Simulation summary

Within SevenNet-0 (machine-learned potential), the copper manganese oxide CuMnO$_2$ (No. 2) is found to have a volume of the conventional unit cell of 48.62 Å³ and a number of atoms in the cell of 4. Within r²SCAN, WCo3 (P-6m2) is found to have a unit cell volume of 49.04 Å³ and a number of formula units Z of 1. Within PET-OMAD-S (machine-learned potential), ordered LiI$_{0.5}$Br$_{0.5}$ (No. 123) is found to have a cell volume V (4 atoms) of 91.84 Å³. InGaAl2O6 (Cm) was studied in GGA-PBEsol, where its cell volume equals 218.4 Å³ and its number of formula units Z equals 2. Rb2VCS (P-6m2) was studied in PET-OMat-S (machine-learned potential), where its unit cell volume (5 atoms) equals 123.2 Å³. CsCuZrS3 (Cmcm) was studied in GGA-PBEsol, where its unit-cell volume (Z = 4) equals 553.4 Å³. the Ni-Pd-Hg compound NiPd$_6$Hg$_5$ (No. 129) was studied in r²SCAN, where its unit cell volume equals 400.8 Å³ and its number of formula units Z equals 2. Within PET-MAD-S 1.6 (machine-learned potential), the copper gallium silicide CuGaSi (No. 129) is found to have a unit cell volume of 93.50 Å³ and a number of formula units Z of 2. InGa$_2$SbAs$_2$ (No. 5) was studied in r²SCAN, where its unit cell volume equals 319.2 Å³ and its number of atoms in the cell equals 12. Within optB88-vdW, the Co-Cu-In compound CoCuIn (No. 107) is found to have a volume of the unit cell (Z = 2) of 85.85 Å³ and a volume per atom of 14.31 Å³. Within SevenNet-l3i5 (machine-learned potential), PbTiO2S (P4mm) is found to have a cell volume (Z = 1) of 85.95 Å³. the iron hafnium sulfide FeHf$_4$S$_8$ (No. 216) was studied in r²SCAN+rVV10, where its unit cell volume (52 atoms) equals 1094 Å³. Within GGA-PBEsol, MgCuZn (Imma) is found to have a volume of the conventional unit cell of 176.8 Å³ and a number of atoms in the cell of 12. the barium gallium oxide BaGa$_2$O$_4$ (No. 182) was studied in GGA-PBE, where its volume of the unit cell equals 230.4 Å³ and its number of formula units Z equals 2. Fe3Pt5Co2 (P2/m) was studied in BEEF-vdW, where its conventional cell volume equals 140.5 Å³ and its number of atoms in the cell equals 10. ordered AlSi$_{0.25}$Ge$_{0.75}$P (No. 8) was studied in HSE, where its unit cell volume (24 atoms) equals 508.6 Å³ and its volume per atom equals 21.19 Å³. Within r²SCAN, the tantalum carbide Ta$_5$C$_4$ (No. 139) is found to have a volume of the unit cell of 217.3 Å³ and a number of formula units Z of 2. Within DFT-LDA, the Nb-Ni compound NbNi$_2$ (No. 191) is found to have a cell volume V of 36.95 Å³ and a number of atoms in the cell of 3. Within GGA-PBEsol, the tantalum tungsten nitride TaWN$_2$ (No. 156) is found to have a cell volume V (8 atoms) of 98.07 Å³. the sodium copper iodide Na$_3$CuI$_4$ (No. 166) was studied in GGA-PBE, where its cell volume V (hexagonal axes, Z = 3) equals 754.8 Å³. NbW (Cmmm) was studied in r²SCAN+SOC, where its volume of the conventional unit cell equals 67.09 Å³ and its number of formula units Z equals 2. Within HSE12s, Si$_4$GeC$_3$ (No. 215) is found to have a volume of the unit cell (Z = 1) of 100.3 Å³ and a volume per atom of 12.53 Å³. the platinum palladium silicide Pt$_2$PdSi (No. 140) was studied in r²SCAN, where its conventional cell volume (16 atoms) equals 234.6 Å³. the Li-Mg-Pt compound LiMg$_2$Pt (No. 225) was studied in GGA-PBEsol, where its unit-cell volume (Z = 4) equals 257.9 Å³.